DFT results

We ran r2SCAN+rVV10 on Sr3Y4Te8 [No. 12] and found that its density of electronic states at ε_F is 0.30 per eV per atom.